Simulation summary

Crystal  Space group  Method  Mean radius of the first coordination shell around the fluorine site [Å]
monoclinic C12F8N4O2  C2/m  r2SCAN+D3(BJ)  1.314